DFT results

Q: What does DFT-r2SCAN give for YRu(BO3)2 (space group R-3) (remark: the magnetic order is undecided)?
A: The magnetic moment is 1.0 μB per formula unit.

Task: estimate the DFT-r2SCAN result for LiRhGe (space group Pnma).
Answer: magnetic moment 0.00 μB per formula unit

Task: estimate the DFT-r2SCAN result for InGaAs2 (space group P-42c).
Answer: magnetic moment 0.00 μB per formula unit

Q: What does r²SCAN+rVV10 give for Rb2CaEuP2 (space group P-4m2)?
A: The magnetic moment is 0.00 μB per formula unit.

Q: What does DFT-PBEsol give for Sr2Rh3Zn (space group R-3m)?
A: The magnetic moment is 0.00 μB per formula unit.

Task: estimate the r²SCAN+rVV10 result for P4S5 (space group P212121).
Answer: magnetic moment 0.00 μB per formula unit

Task: estimate the PBE+U result for EuIr4B4 (space group P42/n) (remark: other calculations of this phase find no net moment).
Answer: magnetic moment 6.89 μB per formula unit

Q: What does r²SCAN+rVV10 give for NaMo8In (space group P4/nmm)?
A: The magnetic moment is 0.00 μB per formula unit.

Task: estimate the DFT-r2SCAN result for Pd6CuSb (space group Fm-3m).
Answer: magnetic moment 0.00 μB per formula unit

Task: estimate the r²SCAN+U result for HfVO3 (space group R-3).
Answer: magnetic moment 0.00 μB per formula unit

Q: What does DFT-r2SCAN give for Co4H (space group P63/mmc)?
A: The magnetic moment is 6.74 μB per formula unit.

Q: What does rVV10 give for FeCo2NiN (space group P4/mmm)?
A: The magnetic moment is 5.99 μB per formula unit.

Task: estimate the OFR2 result for Fe7Ru (space group Fm-3m) (remark: another spin order may be lower).
Answer: magnetic moment 19.32 μB per formula unit

Task: estimate the DFT-r2SCAN result for SnP7 (space group R-3).
Answer: magnetic moment 0.00 μB per formula unit

Task: estimate the DFT-PBE result for TaOsB (space group Pmma).
Answer: magnetic moment 0.00 μB per formula unit

Task: estimate the DFT-r2SCAN result for corundum-type In2O3.
Answer: magnetic moment 0.00 μB per formula unit